DFT results

crystal	space group	method	result
Al2TaNbO8	Immm	PBEsol	volume of the unit cell 247.8 Å³; number of formula units Z 2; volume per atom 10.32 Å³
In6I5Cl	C2/m	r2SCAN+rVV10	cell volume V 883.9 Å³; number of formula units Z 2
Hf$_4$GeSi	I422, #97	HSE06	cell volume V 228.0 Å³; number of formula units Z 2
CaAgPb	P$\bar{6}$m2, #187	r2SCAN	unit cell volume (Z = 1) 77.31 Å³
greenockite (CdS)	-	MACE-MPA-0 (machine-learned potential)	volume of the unit cell (Z = 2) 105.3 Å³
FrCs3CuBr3	Amm2	r2SCAN	unit-cell volume (Z = 2) 799.2 Å³
BaCuPF	P4/nmm, #129	HISS	cell volume 154.6 Å³; number of atoms in the cell 8
NbZr$_3$C$_4$	Pmmm, #47	vdW-DF2	unit-cell volume (Z = 1) 105.9 Å³; volume per atom 13.24 Å³
La$_3$InC	Pm$\bar{3}$m, #221	PBEsol	unit cell volume 137.8 Å³; number of atoms in the cell 5; volume per atom 27.56 Å³
SrPbHf$_2$O$_6$	Imm2, #44	SG4	unit cell volume 271.4 Å³; number of formula units Z 2
Si$_4$GeC$_3$	P$\bar{4}$3m, #215	PBEsol	volume of the conventional unit cell 101.5 Å³; number of atoms in the cell 8; volume per atom 12.68 Å³
Rb2KFeF6	P21/c	r2SCAN+U	volume of the conventional unit cell 348.2 Å³; number of atoms in the cell 20; volume per atom 17.41 Å³